With r2SCAN, we obtain for Zr5Sb3S (space group P63/mcm) a highest phonon frequency of 408 cm-1, a mean phonon frequency of 159 cm-1, a Debye temperature of the mean phonon frequency of 305 K, a widest phonon gap of 25 cm-1, a zero point energy of 29.6 meV/atom and an isochoric specific heat at 298 K of 0.249 J/(g K).
Calculations on V4GaC2Sb (space group P-6m2) with r2SCAN yield a bulk modulus of 161 GPa.
With r2SCAN+rVV10 shifted to the HSE06 gap, we obtain for RbInBr2 (space group P4/mmm) a refractive index at 589 nm (across c) of 2.23 and a refractive index at 589 nm (along c) of 2.21.
Calculations on Ge5Si4C (space group Imm2) (-1.5% (001) biaxial strain) with MACE-MPA-0 (machine-learned potential) yield an energy relative to the unstrained cell of 2.671 meV/atom and a mean in-plane stress, positive in tension of -1.456 GPa.
With r2SCAN shifted to the HSE06 gap, we obtain for KNa2NpO5 (space group Immm) a refractive index at long wavelengths of 1.86, an electronic permittivity of 3.46, a refractive index at 589 nm of 1.92, a birefringence at long wavelengths of 0.054, a birefringence at 589 nm of 0.041 and a Abbe number of 20.
Calculations on In3S4 (space group P-43m) with r2SCAN+rVV10 yield an energy of formation of -0.60 eV per atom.
Calculations on a MgHg4Te5(0 1 0) slab (space group R3m) (6.9 Å thin film) with HISS (remark: doubtful: the cell's symmetry or starting geometry may have kept it from a lower structure) yield a surface ionization energy of 5.66 eV.
Calculations on Bi2MnS4 (space group C2/m) (at 300 K) with r2SCAN yield a lattice thermal conductivity of 1.3 W/(m K), an isotopically pure lattice thermal conductivity of 1.3 W/(m K), a lattice thermal conductivity in 100 nm grains of 1.1 W/(m K), a lattice thermal diffusivity of 0.82 mm²/s, an isochoric heat capacity of 1.63 MJ/(m³ K) and a heat capacity weighted anharmonic linewidth percent of frequency of 6.0.